Computed values

intermetallic Zr₄MnPd (P4/mcc) by r2SCAN meta-GGA -> volume of the conventional unit cell (12 atoms) 241.2 Å³
HfZr₄N₅ (hafnium zirconium nitride) (R3̄m) by r2SCAN meta-GGA -> volume of the conventional unit cell (hexagonal axes) 359.7 Å³, number of formula units Z 3
L12-ordered AgCu₃ by EAM (force field) -> volume of the conventional unit cell (4 atoms) 54.16 Å³
Mg₈O₁₆Si₃Sn (Pm) by DFT (PBEsol) -> volume of the conventional unit cell 301.1 Å³, number of formula units Z 1
Na2Li2SrP2 (R-3m) by DFT (PBEsol) -> volume of the conventional unit cell (hexagonal axes) 429.4 Å³, number of atoms in the cell 21, volume per atom 20.45 Å³
NaCrMoS₄ (sodium chromium molybdenum sulfide) (P2/m) by PET-OMat-S (machine-learned potential) -> volume of the conventional unit cell 141.8 Å³, number of formula units Z 1
GeO₃Si (Amm2) by SevenNet-0 (machine-learned potential) -> volume of the conventional unit cell (Z = 2) 124.0 Å³
LaBiAl₂O₆ (lanthanum bismuth aluminum oxide) (P4/nbm) by DFT-LDA -> volume of the conventional unit cell (Z = 2) 210.5 Å³, volume per atom 10.53 Å³
KLiNaS₄V (I4̄) by WC -> volume of the conventional unit cell (16 atoms) 378.0 Å³
C₈F₁₅N₃Si₆ (P3̄) by r²SCAN+rVV10 -> volume of the conventional unit cell (64 atoms) 782.1 Å³
BaF₂O₇Si₂Y₂ (P1̄) by r²SCAN+rVV10 -> volume of the conventional unit cell (28 atoms) 368.5 Å³
Pt₇ZnSi (platinum zinc silicide) (Amm2) by r2SCAN meta-GGA -> volume of the conventional unit cell (18 atoms) 272.9 Å³
Ga₂O₈SbTa (Cmmm) by HSE06 hybrid DFT -> volume of the conventional unit cell (24 atoms) 260.3 Å³
CsCd4Bi3 (P4/mmm) by TPSS -> volume of the conventional unit cell (8 atoms) 274.8 Å³
TaNi3Cu3Ga (Pmmm) by DFT (PBE) -> volume of the conventional unit cell 100.9 Å³, number of formula units Z 1
SbPS3 (P21/c) by r²SCAN+rVV10 -> volume of the conventional unit cell 490.6 Å³, number of formula units Z 4
intermetallic HfZrAl (P6₃/mmc) by TPSS -> volume of the conventional unit cell 119.6 Å³, number of formula units Z 2, volume per atom 19.94 Å³
BrCdNSr (R3̄m) by DFT (PBEsol) -> volume of the conventional unit cell (hexagonal axes) 491.3 Å³, number of formula units Z 6, volume per atom 20.47 Å³
A-type Lu₂O₃ (P3̄m1) by DFT (PBEsol) -> volume of the conventional unit cell 62.50 Å³, number of atoms in the cell 5, volume per atom 12.50 Å³
ordered Hg₀.₅Zn₀.₅Se₀.₇₅Te₀.₂₅ (Cm) by r²SCAN+rVV10 -> volume of the conventional unit cell (16 atoms) 430.9 Å³, volume per atom 26.93 Å³
KSScSe (R3m) by MS2 -> volume of the conventional unit cell (hexagonal axes, 12 atoms) 293.2 Å³, volume per atom 24.44 Å³
intermetallic TaW (Pm3̄m) by r2SCAN meta-GGA -> volume of the conventional unit cell 33.57 Å³, number of atoms in the cell 2, volume per atom 16.79 Å³
intermetallic Li₂CdIn (F4̄3m) by HSE06 hybrid DFT -> volume of the conventional unit cell 307.0 Å³, number of atoms in the cell 16, volume per atom 19.19 Å³
GeMn₃N₄ (I4̄2m) by r2SCAN meta-GGA -> volume of the conventional unit cell 183.0 Å³, number of formula units Z 2, volume per atom 11.44 Å³
Cs2ThBr5Cl (I4mm) by r²SCAN+rVV10 -> volume of the conventional unit cell 672.8 Å³, number of atoms in the cell 18, volume per atom 37.38 Å³
B₆Ba₂H₄O₁₃ (P2₁) by rVV10 -> volume of the conventional unit cell 502.5 Å³, number of formula units Z 2
intermetallic UNiGa₅ (P4/mmm) by r2SCAN meta-GGA (remark: not the ground state; doubtful) -> volume of the conventional unit cell (Z = 1) 121.5 Å³
B₂NP (P4̄m2) by PET-MAD-S 1.6+D3(BJ) (machine-learned potential) -> volume of the conventional unit cell (8 atoms) 68.21 Å³
intermetallic NiCu₂ (I4/mmm) by DFT-LDA -> volume of the conventional unit cell (Z = 2) 63.25 Å³
B₂CrFe₄Si (I4/mcm) by DFT (PBEsol) -> volume of the conventional unit cell 305.6 Å³, number of atoms in the cell 32
SnC (tin carbide) (P1̄) by r²SCAN+rVV10 -> volume of the conventional unit cell (Z = 40) 1477 Å³
Cr₂V₄O₁₃ (chromium vanadium oxide) (P2₁/c) by r²SCAN+U -> volume of the conventional unit cell 1095 Å³, number of formula units Z 4, volume per atom 14.41 Å³